With HSE06, we obtain for CaSnPb3S5 in Imm2 a conventional cell volume of 512.7 Å³, a number of atoms in the cell of 20 and a volume per atom of 25.63 Å³.

With r²SCAN, we obtain for Ag2CdSiSe4 in Pmn21 a conventional cell volume of 410.2 Å³ and a number of atoms in the cell of 16.

With optB86b-vdW, we obtain for K2CaHfS4 in P2/m a conventional cell volume (Z = 1) of 192.9 Å³.

Calculations on CaYSe2 in P4/mmm with MACE-MPA-0 (machine-learned potential) yield a conventional cell volume (Z = 1) of 99.68 Å³.